hexagonal VIrGa [P$\bar{6}$2m, no. 189] was studied in PBEsol+DMFT, where its Sommerfeld coefficient γ equals 5.121 mJ/(mol K²).

Within r2SCAN, tetragonal ZrNiPdAl$_{5}$ [I4mm, no. 107] is found to have a distance to the convex hull of 16 meV atom⁻¹, an E$_{coh}$ per atom of 4.71 eV atom⁻¹, a N(E$_{F}$) of 0.22 per eV per atom, an unrenormalized Sommerfeld coefficient γ$_{0}$ of 4.16 mJ/(mol K²) and a ρ of 5.36 g/cc.

Within r²SCAN+rVV10, monoclinic CaB$_{2}$N$_{2}$H$_{10}$ [C2, no. 5] is found to have a vibrational contribution to the entropy at 50 K of 10 J/(mol K), a vibrational contribution to the entropy at 100 K of 38 J/(mol K), a vibrational contribution to the entropy at 200 K of 96 J/(mol K), a vibrational contribution to the entropy at 298 K of 146 J/(mol K), a vibrational contribution to the entropy at 600 K of 274 J/(mol K) and a vibrational contribution to the entropy at 1000 K of 405 J/(mol K).

hexagonal Bi$_{3}$OTe$_{3}$ [P6$_{3}$/m, no. 176] was studied in r²SCAN+rVV10, where its distance to the convex hull equals 133 meV atom⁻¹, its E$_{coh}$ per atom equals 2.96 eV atom⁻¹, its N(E$_{F}$) equals 0.17 per eV per atom, its unrenormalized Sommerfeld coefficient γ$_{0}$ equals 2.80 mJ/(mol K²), its ρ equals 7.51 g/cc and its formation energy per atom including spin-orbit coupling equals -0.321 eV atom⁻¹.

hexagonal La$_{3}$RhPd$_{2}$Sn$_{3}$ [P$\bar{6}$2m, no. 189] was studied in r2SCAN, where its distance to the convex hull equals 0.0 meV atom⁻¹, its E$_{coh}$ per atom equals 4.91 eV atom⁻¹, its N(E$_{F}$) equals 0.34 per eV per atom, its unrenormalized Sommerfeld coefficient γ$_{0}$ equals 7.11 mJ/(mol K²), its ρ equals 8.48 g/cc and its formation energy per atom including spin-orbit coupling equals -0.992 eV atom⁻¹.

Within r2SCAN, rhombohedral Tl$_{3}$RhO$_{6}$ [R$\bar{3}$, no. 148] is found to have a distance to the convex hull of 0.0 meV atom⁻¹, an E$_{coh}$ per atom of 3.73 eV atom⁻¹, a N(E$_{F}$) of 0.08 per eV per atom, an unrenormalized Sommerfeld coefficient γ$_{0}$ of 1.9 mJ/(mol K²), a ρ of 9.70 g/cc and a formation energy per atom including spin-orbit coupling of -0.829 eV atom⁻¹.

rhombohedral MgCo$_{4}$Ga$_{3}$ [R$\bar{3}$m, no. 166] was studied in PBEsol+DMFT, where its Sommerfeld coefficient γ equals 8.816 mJ/(mol K²).

Ti3NbAl3 [P63/m] was studied in r2SCAN, where its distance to the convex hull equals 71 meV atom⁻¹, its E$_{coh}$ per atom equals 4.81 eV atom⁻¹, its N(E$_{F}$) equals 0.43 per eV per atom, its unrenormalized Sommerfeld coefficient γ$_{0}$ equals 7.07 mJ/(mol K²) and its ρ equals 4.61 g/cc.

Within r2SCAN, hexagonal Y$_{3}$Pt$_{2}$Sn$_{3}$ [P$\bar{6}$2m, no. 189] is found to have a distance to the convex hull of 67 meV atom⁻¹, an E$_{coh}$ per atom of 5.22 eV atom⁻¹, a N(E$_{F}$) of 0.41 per eV per atom, an unrenormalized Sommerfeld coefficient γ$_{0}$ of 7.76 mJ/(mol K²), a ρ of 8.96 g/cc and a formation energy per atom including spin-orbit coupling of -1.017 eV atom⁻¹.

Within r²SCAN, harmonic, at constant volume, tetragonal AlSi$_{2}$C$_{4}$P [I$\bar{4}$2m, no. 121] is found to have a molar heat capacity at constant volume at 298 K (harmonic, r²SCAN) of 108.0 J/(mol K).

Within r2SCAN, orthorhombic HfTiNb$_{6}$ [Cmmm, no. 65] is found to have a distance to the convex hull of 71 meV atom⁻¹, an E$_{coh}$ per atom of 6.14 eV atom⁻¹, a N(E$_{F}$) of 1.50 per eV per atom, an unrenormalized Sommerfeld coefficient γ$_{0}$ of 28.32 mJ/(mol K²), a ρ of 8.89 g/cc and a formation energy per atom including spin-orbit coupling of 0.066 eV atom⁻¹.

monoclinic CoAlSi [P2$_{1}$/m, no. 11] (at 9 GPa) was studied in PBEsol+DMFT, where its Sommerfeld coefficient γ equals 3.993 mJ/(mol K²).

Within PBEsol+DMFT, hexagonal Ti$_{2}$InN [P6$_{3}$/mmc, no. 194] is found to have a Sommerfeld coefficient γ of 6.872 mJ/(mol K²).

tetragonal Ni$_{15}$ZnSn$_{4}$ [P4/mmm, no. 123] was studied in r2SCAN, where its distance to the convex hull equals 14 meV atom⁻¹, its E$_{coh}$ per atom equals 4.33 eV atom⁻¹, its N(E$_{F}$) equals 0.62 per eV per atom, its unrenormalized Sommerfeld coefficient γ$_{0}$ equals 29.0 mJ/(mol K²), its ρ equals 9.63 g/cc and its formation energy per atom including spin-orbit coupling equals -0.119 eV atom⁻¹.

Within r2SCAN, orthorhombic Y$_{6}$AlS$_{4}$ [Cmcm, no. 63] is found to have a distance to the convex hull of 0.0 meV atom⁻¹, an E$_{coh}$ per atom of 5.41 eV atom⁻¹, a N(E$_{F}$) of 0.49 per eV per atom, an unrenormalized Sommerfeld coefficient γ$_{0}$ of 12.6 mJ/(mol K²) and a ρ of 4.48 g/cc.

Within r²SCAN+U, tetragonal FeSb$_{2}$O$_{6}$ [P4$_{2}$/mnm, no. 136] is found to have a distance to the convex hull of 0.0 meV atom⁻¹, a N(E$_{F}$) of 0.02 per eV per atom, an unrenormalized Sommerfeld coefficient γ$_{0}$ of 0.45 mJ/(mol K²), a ρ of 6.36 g/cc and a formation energy per atom including spin-orbit coupling of -1.670 eV atom⁻¹.

orthorhombic AlOF [Pnma, no. 62] was studied in r2SCAN, where its vibrational contribution to the entropy at 50 K equals 1.2 J/(mol K), its vibrational contribution to the entropy at 100 K equals 7.2 J/(mol K), its vibrational contribution to the entropy at 200 K equals 24.9 J/(mol K), its vibrational contribution to the entropy at 298 K equals 42.6 J/(mol K), its vibrational contribution to the entropy at 600 K equals 84.6 J/(mol K) and its vibrational contribution to the entropy at 1000 K equals 120.0 J/(mol K).

hexagonal GaV$_{4}$N$_{2}$S [P$\bar{6}$m2, no. 187] was studied in r2SCAN, where its distance to the convex hull equals 135 meV atom⁻¹, its E$_{coh}$ per atom equals 5.23 eV atom⁻¹, its N(E$_{F}$) equals 0.67 per eV per atom, its unrenormalized Sommerfeld coefficient γ$_{0}$ equals 12.64 mJ/(mol K²) and its ρ equals 5.82 g/cc.

tetragonal Ti$_{5}$NbAl$_{4}$ [P4/mmm, no. 123] was studied in r2SCAN, where its distance to the convex hull equals 92 meV atom⁻¹, its E$_{coh}$ per atom equals 4.72 eV atom⁻¹, its N(E$_{F}$) equals 0.61 per eV per atom, its unrenormalized Sommerfeld coefficient γ$_{0}$ equals 14.3 mJ/(mol K²) and its ρ equals 4.43 g/cc.

orthorhombic Mn$_{3}$As [Cmcm, no. 63] was studied in r²SCAN, harmonic, where its upper-to-lower edge frequency ratio of the lowest phonon band gap (r2SCAN, 1 if no gap) equals 1, its r2SCAN-calculated energy of zero-point motion equals 30.1 meV atom⁻¹ and its phonon entropy at 298 K calculated with r2SCAN equals 134.0 J/(mol K).

Within r2SCAN, triclinic Pd$_{8}$BiSe$_{2}$ [P$\bar{1}$, no. 2] is found to have a distance to the convex hull of 56 meV atom⁻¹, an E$_{coh}$ per atom of 3.85 eV atom⁻¹, a N(E$_{F}$) of 0.45 per eV per atom, an unrenormalized Sommerfeld coefficient γ$_{0}$ of 11.7 mJ/(mol K²), a ρ of 10.87 g/cc and a formation energy per atom including spin-orbit coupling of -0.176 eV atom⁻¹.

Within PBEsol+DMFT, Ti2Co3Al [P4/mmm] (-1.5% biaxial strain in the (001) plane) is found to have a Sommerfeld coefficient γ of 27.822 mJ/(mol K²).

Within r2SCAN, orthorhombic NbAlB [Cmcm, no. 63] is found to have a distance to the convex hull of 84 meV atom⁻¹, an E$_{coh}$ per atom of 5.99 eV atom⁻¹, a N(E$_{F}$) of 0.38 per eV per atom, an unrenormalized Sommerfeld coefficient γ$_{0}$ of 2.70 mJ/(mol K²) and a ρ of 5.73 g/cc.

Within PBEsol+DMFT, Tl2CuCl2Br2 [I4/mmm] (-1% biaxial strain in the (110) plane) is found to have a Sommerfeld coefficient γ of 15.610 mJ/(mol K²).

orthorhombic Na$_{3}$WO$_{4}$F [Pnma, no. 62] was studied in r2SCAN, where its isochoric heat capacity C$_{V}$ at T = 50 K equals 43.2 J/(mol K), its isochoric heat capacity C$_{V}$ at T = 100 K equals 99.9 J/(mol K), its isochoric heat capacity C$_{V}$ at T = 200 K equals 157.5 J/(mol K), its isochoric heat capacity C$_{V}$ at T = 298 K equals 181.8 J/(mol K), its isochoric heat capacity C$_{V}$ at T = 600 K equals 209.7 J/(mol K) and its isochoric heat capacity C$_{V}$ at T = 1000 K equals 218.7 J/(mol K).

Within r2SCAN, rhombohedral CaGeF$_{6}$ [R$\bar{3}$, no. 148] is found to have a vibrational contribution to the entropy at 50 K of 20.8 J/(mol K), a vibrational contribution to the entropy at 100 K of 58.4 J/(mol K), a vibrational contribution to the entropy at 200 K of 131.2 J/(mol K), a vibrational contribution to the entropy at 298 K of 189.6 J/(mol K), a vibrational contribution to the entropy at 600 K of 313.6 J/(mol K) and a vibrational contribution to the entropy at 1000 K of 412.0 J/(mol K).

Within r²SCAN+rVV10, monoclinic Ba$_{4}$TeI$_{4}$ [C2/m, no. 12] is found to have a distance to the convex hull of 29 meV atom⁻¹, an E$_{coh}$ per atom of 3.77 eV atom⁻¹, a N(E$_{F}$) of 0.45 per eV per atom, an unrenormalized Sommerfeld coefficient γ$_{0}$ of 9.54 mJ/(mol K²), a ρ of 4.86 g/cc and a formation energy per atom including spin-orbit coupling of -1.839 eV atom⁻¹.

orthorhombic ZrTi$_{5}$O$_{2}$ [Imm2, no. 44] was studied in PBEsol+DMFT (remark: doubtful: the cells may differ in a second way, such as a distortion that only some of them made, so their differences needn't come from the stated change), where its Sommerfeld coefficient γ equals 9.040 mJ/(mol K²).

Within PBEsol+DMFT, tetragonal LaPdNiSb$_{2}$ [P4/nmm, no. 129] is found to have a Sommerfeld coefficient γ of 4.850 mJ/(mol K²).

Within r2SCAN, β1-V$_{2}$H is found to have a distance to the convex hull of 9 meV atom⁻¹, an E$_{coh}$ per atom of 4.07 eV atom⁻¹, a N(E$_{F}$) of 0.71 per eV per atom, an unrenormalized Sommerfeld coefficient γ$_{0}$ of 5.01 mJ/(mol K²) and a ρ of 6.00 g/cc. Experimentally, VH0.5 (alloy) has a Sommerfeld coefficient of 4.54 mJ/(mol K²).

Au3Sn3Sb [P21/m] was studied in r2SCAN, where its distance to the convex hull equals 100 meV atom⁻¹, its E$_{coh}$ per atom equals 3.25 eV atom⁻¹, its N(E$_{F}$) equals 0.37 per eV per atom, its unrenormalized Sommerfeld coefficient γ$_{0}$ equals 6.16 mJ/(mol K²), its ρ equals 10 g/cc and its formation energy per atom including spin-orbit coupling equals -0.029 eV atom⁻¹.

Nb3C2 [R-3c] (on the lattice of Zr3C2) was studied in PBEsol+DMFT, where its Sommerfeld coefficient γ equals 9.495 mJ/(mol K²).